Simulation summary

Crystal; Symmetry; Case; Functional; Remark; Result
cubic RbCoH3; Pm-3m; -; DFT-r2SCAN; -; volume 11 Å3/atom
cubic Pt3Cd; Pm-3m; arsenic substitutional on cadmium (As_Cd), substituted fraction x = 1/8; DFT-r2SCAN; -; DOS near EF (about ±0.4 eV) 0.746 states/eV per atom
monoclinic NaCuSiS3; P21; -; DFT-HSE06; -; calculated energy gap 3.4 eV
trigonal CuSbTe2; P3m1; -; DFT-HSE06; without LO-TO splitting; highest-frequency Γ mode without LO–TO splitting 170 cm^-1
NiFe3MoO8; Cm; -; r²SCAN+U; the magnetic order is undecided; magnetic moment per atom 0.0 μB per atom
orthorhombic ordered Ta0.5Nb0.5W; Pmmm; -; DFT-PBEsol; -; "aggregate shear-wave velocity VS 2.251 km s⁻¹; Debye temperature derived from elastic moduli 296.5 K"
Y2Th3MoO12; P4/nbm; -; DFT-r2SCAN; -; "ρ 7.75 g/cc; decomposition energy (negative if stable) 15 meV atom⁻¹; E_coh 7.34 eV per atom"
monoclinic SiGeAs2O; P21; -; DFT-r2SCAN; -; calculated Eg^dir 1.436 eV
In2GaAs3; Imm2; -; PBEsol+D3; -; min. optical phonon freq. at Γ (imag. as negative) 49.21 cm^-1
orthorhombic LaCoIr2Si2; Cmmm; -; a learned potential, harmonic, on a structure that the potential relaxed and DFT didn't; -; "lowest Γ-point optical phonon frequency from a machine-learned potential (negative if imaginary) 81 cm^-1; ω_max(Γ) (MLIP, no LO-TO splitting) 419 cm^-1; phonon ω_min over cell-doubling q (ML potential, < 0 if imaginary) -80 cm^-1; imaginary soft-mode frequency from an ML potential (most negative value, 0 if none) -80 cm^-1; maximum phonon frequency (machine-learning potential) 451 cm^-1"
tetragonal Hf4Os3Ir2Sb4; P-42m; non-spin-polarized; DFT-PBE; -; "ρ 13.75 g/cc; E_coh 6.34 eV per atom"
trigonal La2EuO2F4; P-3m1; -; DFT-r2SCAN; -; calculated smallest direct band-gap energy Eg,dir 0.48 eV